First-principles data

formula; space group; lab value; theory; isochoric heat capacity (50 K) [J/(mol K)]; isochoric heat capacity (100 K) [J/(mol K)]; isochoric heat capacity (200 K) [J/(mol K)]; isochoric heat capacity (298 K) [J/(mol K)]; isochoric heat capacity (600 K) [J/(mol K)]; isochoric heat capacity (1000 K) [J/(mol K)]
ditantalum carbide (Ta2C); #60; Ta2C (P-3m1): heat capacity 60.95 J/(mol K) (298.15 K); r²SCAN; 14.1; 34.5; 50.4; 59.4; 69.9; 72.9